DFT results

Task: estimate the hybrid DFT (HSE06) result for HgAl₂Te₄ (space group #82).
Answer: cell volume V (Z = 2) 459.9 Å³

Q: What does DFT (PBEsol) give for RbPt₂S₃ (space group #166)?
A: The unit-cell volume (hexagonal axes, Z = 6) is 863.0 Å³.

Task: estimate the PET-MAD-S 1.6 (machine-learned potential) result for BeZn₂S₃ (space group #44).
Answer: conventional cell volume 212.7 Å³ and number of atoms in the cell 12

Task: estimate the DFT (r2SCAN) result for Co2N (space group Pnnm).
Answer: unit cell volume (6 atoms) 53.65 Å³

Task: estimate the r2SCAN0 result for NaHoO₂ (space group #166).
Answer: cell volume (hexagonal axes) 163.1 Å³, number of formula units Z 3 and volume per atom 13.59 Å³

Q: What does DFT (r2SCAN) give for HfVF6 (space group Fm-3m)?
A: The volume of the conventional unit cell (Z = 4) is 536.3 Å³.

Task: estimate the DFT (r2SCAN) result for PbHg₂UO₆ (space group #148).
Answer: cell volume (hexagonal axes, Z = 3) 471.9 Å³

Task: estimate the hybrid DFT (HSE06) result for HfSb₂ (space group #129).
Answer: unit cell volume 144.0 Å³ and number of atoms in the cell 6

Task: estimate the DFT (PBEsol) result for marcasite FeS2 (space group Pnnm).
Answer: volume of the conventional unit cell (6 atoms) 77.90 Å³

Q: What does r2SCAN-L give for BAl₂P₂As (space group #156)?
A: The unit cell volume is 218.8 Å³ and the number of formula units Z is 2.

Task: estimate the DFT (r2SCAN) result for AuCd₂Ga (space group #160).
Answer: conventional cell volume (hexagonal axes) 260.7 Å³, number of atoms in the cell 12 and volume per atom 21.73 Å³

Q: What does PET-OMAD-S (machine-learned potential) give for InI (space group #63)?
A: The unit cell volume (Z = 4) is 276.0 Å³.

Task: estimate the DFT (r2SCAN) result for K₅CuSb₂ (space group #166).
Answer: conventional cell volume (hexagonal axes) 857.8 Å³, number of formula units Z 3 and volume per atom 35.74 Å³

Task: estimate the r2SCAN+rVV10 result for Al2GeTe (space group Pmc21).
Answer: conventional cell volume (8 atoms) 211.9 Å³ and volume per atom 26.49 Å³

Q: What does r2SCAN+rVV10 give for CdIn₆SnP₈ (space group #216)?
A: The unit cell volume (Z = 4) is 1631 Å³.

Q: What does PET-OMat-S (machine-learned potential) give for Ge5MoRh4 (space group P4/mmm)?
A: The cell volume V is 146.8 Å³ and the number of formula units Z is 1.

Task: estimate the DFT (PBEsol) result for Al₃Ga₂P₃Se₃ (space group #25).
Answer: volume of the unit cell 243.7 Å³ and number of formula units Z 1

Task: estimate the DFT (PBEsol) result for OsSbS (space group #14).
Answer: unit-cell volume (12 atoms) 220.3 Å³ and volume per atom 18.36 Å³

Q: What does DFT (r2SCAN) give for Y₂IrCuC (space group #123)?
A: The unit cell volume (Z = 1) is 93.80 Å³ and the volume per atom is 18.76 Å³.

Q: What does DFT (r2SCAN) give for Li₂LaP₂ (space group #139)?
A: The unit cell volume (Z = 2) is 179.9 Å³ and the volume per atom is 17.99 Å³.

Task: estimate the DFT (PBE) result for TmNi₂Al₃ (space group #191).
Answer: unit cell volume 283.0 Å³, number of atoms in the cell 18 and volume per atom 15.72 Å³

Q: What does DFT (r2SCAN) give for Ta2NiH (space group I4/mcm)?
A: The cell volume (16 atoms) is 194.9 Å³.

Task: estimate the DFT-LDA result for Sn₄Ge₂SeS₅ (space group #8).
Answer: unit cell volume (Z = 2) 531.4 Å³

Task: estimate the hybrid DFT (HSE06) result for BeCd₃STe₃ (space group #160).
Answer: unit cell volume (hexagonal axes) 705.5 Å³ and number of atoms in the cell 24